DFT (PBEsol) predicts that In3Pd4Ge (R3, No. 146) has a unit cell volume (hexagonal axes) of 406.3 Å³ and a number of atoms in the cell of 24.
WC predicts that GaRuMn2 (P4/mmm, No. 123) (remark: not the ground state) has a conventional cell volume of 50.78 Å³ and a number of atoms in the cell of 4.
hybrid DFT (HSE06) predicts that GaIn3YN5 (R3m, No. 160) has a unit cell volume (hexagonal axes, Z = 3) of 454.7 Å³.
DFT (PBEsol) predicts that Nb2CSb MAX phase (P63/mmc) has a unit cell volume (Z = 2) of 124.1 Å³ and a volume per atom of 15.52 Å³.